First-principles data

Ca3BeO (Pm-3m) by r2SCAN meta-GGA → density 2.23 g/cm³, energy above competing phases 242 meV/atom, cohesive energy 3.65 eV/atom, states at Fermi level 0.58 per eV per atom
ScRuAl₂ (P2₁/m) by r2SCAN meta-GGA → computed band gap 0.00 eV
La₂CoSe (Cmcm) by r2SCAN+rVV10 → nearest neighbours (Co–Co) 2.31 Å, nearest neighbours (La–Co) 2.96 Å, nearest neighbours (La–Se) 2.99 Å
cassiterite (SnO₂), tin vacancy defect by HSE06 hybrid DFT (remark: the host may rearrange around v_Sn(-1); v_Sn can rearrange into a lower defect) → net spin moment (charge -1) 1 μB